Compound  Symmetry  Case  Method  Remark  Result
monoclinic TcMgCeN$_{3}$  P2$_{1}$/m  -  DFT-r2SCAN  -  magnitude of the Tc quadrupole coupling constant 27.1 MHz; highest NQR transition frequency for Tc 4.50 MHz
orthorhombic AlLaBaO$_{4}$  P2$_{1}$2$_{1}$2$_{1}$  (001) facet, top layer La, then O  DFT-r2SCAN  -  displacement of surface lanthanum atoms away from the middle of the slab -0.28 angstrom
tetragonal W$_{2}$Ca$_{3}$N$_{6}$  I4/mmm  biaxial ε$_{∥}$ = -2.4%, (001) plane  DFT-PBEsol  -  cell volume per atom 12.9 Å3/atom
monoclinic IrNa$_{3}$Br$_{6}$  P2$_{1}$/c  recoil-free γ-ray resonance absorption by iridium-193  r²SCAN+rVV10  -  Ir Mössbauer shift δ (w.r.t. Ir metal) -2.07 mm/s
zinc blende gallium monoarsenide  F$\bar{4}$3m  Ag interstitial (Ag$_\text{i}$)  DD-RSH-CAM  -  donor ionization energy (0/+1) 0.00 eV
B-type gadolinium disilicate  -  -  DFT-HSE06  -  calculated lowest direct bandgap 6.50 eV
Fm-3m Ag(100) on Fm-3m MgS(100)  -  -  r²SCAN+rVV10  this method failed a lab check: work of separation  work of separation 0.679 J m-2
cubic AlTlO$_{2}$  Fd$\bar{3}$m  -  DFT-r2SCAN  -  K$_{0}$ 107 GPa
monoclinic BiGaAu$_{6}$Ba$_{2}$  C2/m  -  DFT-r2SCAN  -  plasma frequency 3.63 eV; square root of the mean-square Fermi velocity 5.54 ×10⁵ m/s; product of resistivity and mean free path 23.1 ×10⁻¹⁶ Ω m²; ω$_{p}$,min 2.30 eV; highest plasma frequency ω$_{p}$ in any direction 4.69 eV; resistivity × MFP along the best axis 15.0 ×10⁻¹⁶ Ω m²
orthorhombic ZnBa$_{2}$As$_{2}$  Cmc2$_{1}$  -  r²SCAN+rVV10  -  zinc electric field gradient (V$_{zz}$) 10.8 ×10²¹ V/m²; zinc electric field gradient (EFG) asymmetry parameter 0.07; magnitude of the Zn quadrupole coupling constant 31.9 MHz; highest NQR transition frequency for Zn 9.56 MHz
orthorhombic AlBN$_{2}$  Pmc2$_{1}$  pressure: 2 GPa  PET-OMat-S (machine-learned potential)  -  directionally averaged lattice thermal conductivity κ$_{L}$ at 300 K 58.50 W/mK; isotopically pure lattice thermal conductivity κ$_{pure}$ at 300 K, averaged over x, y and z 59.40 W/mK
LaZn2InAl  I-4m2  -  DFT-r2SCAN  -  perceptual lightness L* 80; CIELAB a* 1; color parameter b* -1; CIE 1976 a,b chroma 2
orthorhombic HgCdCu$_{4}$Cl$_{8}$  Amm2  -  GFN1-xTB (tight binding)  -  effective mass of electrons 0.50 m_0
monoclinic VTeF  P2/m  -  r²SCAN+rVV10  -  E$_{form}$ -1.76 eV atom⁻¹
trigonal GeAsTe$_{3}$  P$\bar{3}$1m  -  HSE06 with spin–orbit coupling  -  undoped Seebeck coefficient at 300 K in the density-of-states scattering model -841 μV/K; undoped Seebeck coefficient at 600 K in the density-of-states scattering model -404 μV/K; undoped Seebeck coefficient at 900 K in the density-of-states scattering model -266 μV/K
monoclinic CdBiSe$_{2}$Br  C2/m  -  r²SCAN+rVV10  -  6s orbital population per Bi atom (occupied states) 1.9; occupied Bi 6s band center relative to the valence band maximum -10.15 eV; 6p orbital population per Bi atom (occupied states) 2.3; 4d orbital population per Cd atom (occupied states) 10; occupied Cd 4d band center relative to the valence band maximum -7.95 eV; 4p orbital population per Se atom (occupied states) 4.7
orthorhombic NiSmGe  Pnma  -  DFT-r2SCAN  -  E$_{form}$ -0.78 eV atom⁻¹
cubic gallium(III) antimonide  -  Cu interstitial (Cu$_\text{i}$), defect formation energy minimized over growth conditions  r²SCAN+rVV10 with HSE06 band edges  -  energy of defect formation with the Fermi level at the gap centre 1.54 eV
hexagonal YBaSi$_{4}$N$_{7}$  P6$_{3}$mc  -  DFT-r2SCAN  without LO-TO splitting  top zone-centre optical mode 1045 1/cm
K2Sn2O3  C2/m  -  DFT-HSE06  -  calculated lowest direct bandgap 1.88 eV
tetragonal In$_{5}$BP$_{2}$As$_{4}$  P4mm  -  DFT-r2SCAN  -  ρ$_{calc}$ 6.079 g cm⁻³; mean nearest-neighbor separation 2.528 angstrom; unit-cell edge length a 3.909 angstrom; c-axis lattice parameter 16.92 angstrom; mean distance d$_{avg}$ of the 6 nearest atoms from the B site 2.516 angstrom
triclinic Mo$_{2}$Ca$_{5}$N$_{7}$  P$\bar{1}$  CB electrons  HSE06 with spin–orbit coupling  -  thermopower S with 1e+18 carriers/cm³ at 300 K -649 μV/K; thermopower S with 1e+19 carriers/cm³ at 300 K -451 μV/K; thermopower S with 1e+20 carriers/cm³ at 300 K -256 μV/K; thermopower S with 1e+21 carriers/cm³ at 300 K -81 μV/K
SrZnB2O5  C2  -  DFT-r2SCAN  -  c$_{V}$(298 K) 0.568 J g⁻¹ K⁻¹
hexagonal Zn$_{6}$TaTi$_{2}$  P6/mmm  -  DFT-r2SCAN  -  magnitude of the Ta quadrupole coupling constant 3704 MHz; highest NQR transition frequency for Ta 794 MHz; zinc electric field gradient (V$_{zz}$) 4.31 ×10²¹ V/m²; zinc electric field gradient (EFG) asymmetry parameter 0.46; magnitude of the Zn quadrupole coupling constant 12.7 MHz; highest NQR transition frequency for Zn 3.67 MHz
Zr6AlO  R-3  -  DFT-r2SCAN  -  ρ$_{calc}$ 6.19 g cm⁻³; decomposition energy ΔE$_{d}$ (compound minus competing phases) 88 meV per atom; DOS(E$_{F}$) 0.86 per eV per atom
hexagonal LaHBr$_{2}$  P6$_{3}$/mmc  -  r²SCAN+rVV10  -  distance to the convex hull 0.0 meV per atom; crystal binding energy relative to isolated atoms 4.22 eV atom⁻¹; ρ$_{calc}$ 4.91 g cm⁻³
rhombohedral CrMo$_{3}$Na$_{4}$Si$_{4}$B$_{4}$P$_{16}$  R3m  temperature: 300  Boltzmann equation in PET-MAD, on a structure that the potential relaxed and DFT didn't  -  mean lattice thermal conductivity κ$_{L}$ at 300 K (BTE, machine learning potential) 10.31 W/mK; phonon thermal conductivity in the direction of highest conductivity at 300 K from Boltzmann transport calculations with an ML potential 14.29 W/mK; lattice thermal conductivity along the least conductive direction at 300 K (BTE, machine-learned potential) 2.34 W/mK; ratio of largest to smallest principal lattice thermal conductivity at 300 K from the phonon Boltzmann equation with a machine-learnt potential 6.10; directionally averaged lattice thermal conductivity κ$_{L}$ of the isotopically pure crystal at 300 K from the phonon BTE with an ML potential 10.95 W/mK; MLIP-predicted mean relative line width of the phonon modes at 300 K from the Peierls-Boltzmann equation 0.58 %
monoclinic RhBiSr$_{2}$O$_{6}$  C2/m  -  DFT-r2SCAN  -  effective mass of electrons 1.40 m_0
tetragonal Cu$_{3}$CoSc$_{4}$  P4/mmm  (001)-plane biaxial strain: -3.6%, cell clamped out of plane  DFT-r2SCAN  doubtful  largest local spin magnetic moment μ$_{spin}$ 1.142 μB; strain energy 31.21 meV per atom
hexagonal Zn$_{4}$RbSbO$_{7}$  P6$_{3}$mc  -  DFT-r2SCAN  -  hole effective mass in the ab plane 2.5 m_0; m$_{h}$* along c 13 m_0
cubic CuNiScY  F$\bar{4}$3m  -  DFT-r2SCAN  -  4d orbital population per Y atom (occupied states) 2.5; centre of gravity of the occupied Y 4d states with respect to the Fermi energy -2.18 eV; 3d orbital population per Sc atom (occupied states) 1.8; centre of gravity of the occupied Sc 3d states with respect to the Fermi energy -1.87 eV; 3d orbital population per Ni atom (occupied states) 8.9; centre of gravity of the occupied Ni 3d states with respect to the Fermi energy -1.86 eV
tetragonal AlCu$_{2}$BSe$_{4}$  I$\bar{4}$  uniaxial strain ε = -1.5% along [001]  vdW-DF3-opt1  -  strain energy 0.967 meV per atom; uniaxial normal stress (compression negative) -0.959 GPa